| formula | space group | case | functional | γ [mJ/(mol K²)] |
|---|---|---|---|---|
| Mo2H | I41/amd, No. 141 | - | PBEsol+DMFT | 5.859 |
| ScFe4As2 | P42/mnm, No. 136 | - | PBEsol+DMFT | 50.911 |
| TiCoCu | I4mm | at 5 GPa | PBEsol+DMFT | 11.787 |
| V3IrN | Pm-3m | - | PBEsol+DMFT | 11.865 |
| Ba2AgNiSb2 | P-6m2, No. 187 | - | PBEsol+DMFT | 41.286 |
| V2CO | Cmcm | - | PBEsol+DMFT | 5.948 |
| Na2MoBr6 | R-3 | - | PBEsol+DMFT | 115.47 |
| Cr4Al2SiC | P-6m2 | - | PBEsol+DMFT | 38.784 |
| (10-10) Ti6N2O surface | P-31m, No. 162 | film 4.5 angstroms in thickness | PBEsol+DMFT | 15.570 |
| CoIr2Al4 | C2/m, No. 12 | - | PBEsol+DMFT | 15.365 |
| Co5CuAl4 | P4/mmm | - | PBEsol+DMFT | 20.77 |
| (100) VNi2Ga surface | I4/mmm, No. 139 | film 3.9 angstroms in thickness | PBEsol+DMFT | 6.188 |
| Mo2Si | I4/mcm, No. 140 | applied [100]–[001] shear of +3.6% | PBEsol+DMFT | 6.114 |
| CaLaCo4As4 | P4/mmm | (101) surface, 7.4 Å film | PBEsol+DMFT | 23.02 |
| Ta4V3 | P6/mmm, No. 191 | - | PBEsol+DMFT | 21.294 |
| RuCo2PtSi2 | P4mm, No. 99 | - | PBEsol+DMFT | 21.288 |